Simulation summary

face-centered cubic argon, pressurized to 8 GPa
functional: rVV10
mean electron mass: 0.44 electron masses
measured: Ar (solid, Fm-3m) at ambient pressure: electron mass = 0.5 m_e (from Wannier series of Xe impurity, impurity exciton spectra)

Sr2V2O4(SeO3)3 (P21/c)
functional: r2SCAN meta-GGA
mean electron mass: 16.00 electron masses

Ge2N2O (#36)
functional: DFT-LDA
mean electron mass: 0.32 electron masses

C12H2AgBr2N4 (#2)
functional: r2SCAN+rVV10
mean electron mass: 2.00 electron masses

RbTl(SeH)2 (#87)
functional: r2SCAN+rVV10
mean electron mass: 0.26 electron masses

carbon diselenide (#64)
functional: DFT-LDA
remark: doubtful: it relaxed to a cell whose proportions differ from the given one's by over 8%
mean electron mass: 0.76 electron masses

Th(HPO3)2 (#164)
functional: r2SCAN+rVV10
mean electron mass: 5.60 electron masses

C34H22S4 (#12), pressurized to 1.5 GPa
functional: SCC-DFTB+LJ (tight binding)
mean electron mass: 5.03 electron masses

AgAlSe2O8 (#12), pressurized to 6 GPa
functional: HSE06 hybrid DFT
mean electron mass: 0.45 electron masses

Ra2NpCmO6 (#12)
functional: r2SCAN meta-GGA
mean electron mass: 5.80 electron masses

AsOF (#9)
functional: PBEsol+D3(BJ)
mean electron mass: 0.85 electron masses

MnInAlSe4 (#82)
functional: r2SCAN+rVV10
mean electron mass: 0.33 electron masses

In6AlSb7 (#160)
functional: r2SCAN meta-GGA
remark: doubtful: the gap is so narrow that the bands may be inverted
mean electron mass: 0.02 electron masses

Zn2GaAl3O8 (#8), in the unit cell of Zn2InAl3O8
functional: DFT (PBEsol)
mean electron mass: 0.28 electron masses

Li3SbSe2S2 (#42)
functional: r2SCAN meta-GGA
remark: doubtful
mean electron mass: 0.77 electron masses

LiMgVO4 (#63)
functional: r2SCAN meta-GGA
mean electron mass: 5.10 electron masses

CdAl4Sb4S (#160)
functional: mTASK
mean electron mass: 0.26 electron masses

CuRe2(NH3)4O8 (P-1)
functional: r2SCAN+rVV10
mean electron mass: 5.10 electron masses

Co3NbO8 (P1)
functional: r2SCAN+U
mean electron mass: 8.10 electron masses

GaB2P3 (Imm2)
functional: rVV10
mean electron mass: 0.34 electron masses

Li4HfS4 (#121)
functional: DFT-LDA
mean electron mass: 0.65 electron masses

Ag2Mo2O5(SeO3)2 (#15)
functional: r2SCAN meta-GGA
mean electron mass: 9.10 electron masses

RaV2(P2O7)2 (P-1)
functional: r2SCAN+U
mean electron mass: 16.00 electron masses

Sb4TeSe3Cl4 (#156)
functional: DFT-LDA
mean electron mass: 0.21 electron masses